Calculations on C28H18N6O10Zn2 (space group P-1) with r2SCAN+rVV10 yield an electron band mass of 4.50 m_e.

Calculations on RbCuZrSe2S (space group Cmcm) with r2SCAN yield an electron band mass of 0.73 m_e.